First-principles data

lithium tetrabromoaluminate (LiAlBr4) in P-4m2 was studied in PBE+D3(BJ), where its unit-cell volume (6 atoms) equals 147.2 Å³.